Simulation summary

β-InSe [P63/mmc] was studied in derived from strained cells' stresses (r2SCAN+rVV10), where its longitudinal elastic wave velocity v_l equals 3.0 km s⁻¹.